First-principles data

Within PBE, Li₅GaS₄ in No. 11 is found to have a volume of the unit cell of 340.4 Å³, a number of atoms in the cell of 20 and a volume per atom of 17.02 Å³.

CdSnSSe in No. 186 was studied in rev-vdW-DF2, where its conventional cell volume equals 238.2 Å³, its number of formula units Z equals 2 and its volume per atom equals 29.77 Å³.

Within r²SCAN, ZrCoGaAl₄ in No. 25 is found to have a unit cell volume (7 atoms) of 111.2 Å³.

Within LDA, half-Heusler ZrRhBi is found to have a cell volume of 255.3 Å³ and a number of atoms in the cell of 12.

Within rVV10, GeTe in No. 216 is found to have a volume of the conventional unit cell (Z = 4) of 310.4 Å³.

WAlO₄ in No. 12 was studied in r²SCAN, where its cell volume V equals 238.5 Å³ and its number of atoms in the cell equals 24.

Within PBEsol, Mo2CrRuN4 in P3m1 is found to have a volume of the conventional unit cell (8 atoms) of 74.34 Å³.

C₁₁H₁₄ClNO in No. 2 was studied in r2SCAN+rVV10, where its unit-cell volume equals 500.1 Å³, its number of atoms in the cell equals 56 and its volume per atom equals 8.930 Å³.

Within r²SCAN, Pd₅Ag₂Sb in No. 139 is found to have a cell volume of 257.6 Å³ and a number of formula units Z of 2.

NbIrGe in No. 187 was studied in mBEEF, where its cell volume (Z = 1) equals 44.83 Å³.

Within r²SCAN, AlHfTe₃ in No. 148 is found to have a cell volume (hexagonal axes) of 968.4 Å³ and a number of atoms in the cell of 30.

Within r²SCAN, Cd₃GeS₄ in No. 160 is found to have a volume of the unit cell (hexagonal axes) of 493.4 Å³ and a number of formula units Z of 3.